PET-OMAD-S+D3(BJ) (machine-learned potential) run on Na2BaSiSe4 (I-42m) (remark: without LO-TO splitting) finished: highest optical phonon frequency at Γ = 408 cm⁻¹
r2SCAN with HSE06 band edges run on Dy on InAs(110) (remark: this method failed a lab check: a barrier's change between two contacts on one III–V crystal; this method failed a lab check: a barrier's change between two nitrides or other such compounds on Si or Ge; 4f levels left out) finished: electron Schottky barrier = -0.413 eV, hole Schottky barrier = 0.662 eV
hybrid DFT (HSE06) run on Ca3Al (Pm-3m) (remark: doubtful: it includes the strain energy of another functional's geometry) finished: formation energy per atom = -0.02 eV/atom
DFT (r2SCAN) run on Ca2YPt3 (Cmmm) finished: compression modulus = 85 GPa
r2SCAN+rVV10 run on TlAcCl (R-3m) finished: computed smallest valence-to-conduction band separation at the same k-point = 0.82 eV, computed band gap in the presence of spin-orbit coupling = 0.62 eV
hybrid DFT (HSE06) run on Cd2Zn5O7 (R3m) (remark: doubtful: it includes the strain energy of another functional's geometry) finished: formation energy per atom = -1.34 eV/atom
MACE-MPA-0 (machine-learned potential) run on Ti8NbVCo2 (I4/mmm), (001)-plane biaxial strain: +3% finished: mean atomic volume = 15.7 Å³/atom
DFT (r2SCAN) run on ScInSe2 (Amm2) finished: lowest ω_opt(Γ) (< 0 if imaginary) = 63.30 cm⁻¹
r2SCAN with spin–orbit coupling run on barytocalcite BaCa(CO3)2, conduction electrons finished: Seebeck coefficient (1e+18 cm⁻³ doping, 300 K) = -599 μV/K, Seebeck coefficient (1e+19 cm⁻³ doping, 300 K) = -402 μV/K, Seebeck coefficient (1e+20 cm⁻³ doping, 300 K) = -217 μV/K, Seebeck coefficient (1e+21 cm⁻³ doping, 300 K) = -78 μV/K
HSE06 with spin–orbit coupling run on Sr3In5 (Cmcm), holes in the valence band finished: Seebeck coefficient (1e+18 cm⁻³ doping, 900 K) = 19 μV/K, Seebeck coefficient (1e+19 cm⁻³ doping, 900 K) = 19 μV/K, Seebeck coefficient (1e+20 cm⁻³ doping, 900 K) = 19 μV/K, Seebeck coefficient (1e+21 cm⁻³ doping, 900 K) = 14 μV/K
r2SCAN+rVV10 run on C16H11N3 (P-1) finished: me* at 3° from [111] = 3.7 m_0, me* at 14° from [10−1] = 9.0 m_0, me* at 18° from [1−10] = 15 m_0
HSE06 with spin–orbit coupling run on ZnTe0.6875Se0.3125–Cd0.4375Hg0.5625S heterointerface (substrate: InP(001)) finished: CBM of Cd0.4375Hg0.5625S relative to ZnTe0.6875Se0.3125 = -1.648 eV, VBM of ZnTe0.6875Se0.3125 relative to Cd0.4375Hg0.5625S = 0.838 eV, computed band gap Eg of ZnTe0.6875Se0.3125 = 1.854 eV, computed band gap Eg of Cd0.4375Hg0.5625S = 1.044 eV
DFT (r2SCAN) run on FeRh2Pt (I-4m2) finished: formation energy per atom = -0.17 eV/atom
HSE06 with spin–orbit coupling run on CdBeS2 (Pmc21), holes in the valence band finished: (S²σ/τ)_max at T = 600 K subject to abs(S) ≥ 100 μV/K = 16 ×10¹⁰ W/(m K² s)
r2SCAN with HSE06 band edges run on SrMgB2O5 (P21/c), O self-interstitial (remark: further charges may be stable) finished: emission FWHM at 300 K for electron capture in charge state -1 = 0.99 eV
DFT (r2SCAN) run on a-Co-Fe-B (23 at.% Fe and 21 at.% B, balance Co) (remark: a learned potential made the glass) finished: harmonic cV at 500 K = 0.489 J g⁻¹ K⁻¹, harmonic cV at 600 K = 0.498 J g⁻¹ K⁻¹
optB88-vdW run on Sr2Bi2O7 (Imma), -1.6% uniaxial strain along [001] finished: strain energy per atom = 1.897 meV per atom, uniaxial stress σ (positive in tension) = -2.378 GPa
hybrid DFT (HSE06) run on NaSr4Sb3O12 (P21/c) finished: electronic contribution to the dielectric constant = 3.56, RI = 1.89, optical birefringence = 0.006, R (below Eg) = 0.095, electronic part of the polarisability (αel) = 29.4 Å³ per formula unit
DFT (r2SCAN) run on AgCuCdSiSe4 (I-4) finished: Fröhlich polaron binding energy Ep (hole) = 16 meV, binding energy Eb of the Frohlich electron polaron = 6 meV
DFT (r2SCAN) run on NaAcSe2 (I41/amd) finished: non-SOC r2SCAN band gap = 2.67 eV
HSE06 with spin–orbit coupling run on BaInAsO (Pmc21) finished: intrinsic thermopower at 600 K with a scattering rate proportional to the density of states = -831 μV/K, intrinsic thermopower at 900 K with a scattering rate proportional to the density of states = -571 μV/K
r2SCAN+rVV10 run on Rb(O2)4F6 (P-1) finished: nearest-neighbour O–O distance = 1.17 Å, nearest-neighbour bond length d(O–F) = 1.73 Å, nearest-neighbour F–F distance = 1.93 Å, nearest-neighbour bond length d(Rb–F) = 2.89 Å
r2SCAN+rVV10 run on C5H11IN2OS (P-1) finished: band-gap shift per unit pressure = 1.6 meV/GPa, computed band gap volume deformation potential = -0.02 eV, computed rate of change of the minimum vertical gap with the natural logarithm of volume = -0.02 eV, inverse volume compressibility = 10.9 GPa
r2SCAN+U run on FeV2(PO4)3 (P-1) finished: effective density of states in the valence band at 300 K = 2.1e+20 cm^-3, splitting between the top valence band and the next same-spin band = 0.09 eV, energy separation between the spin-up and spin-down valence-band maxima = 0.61 eV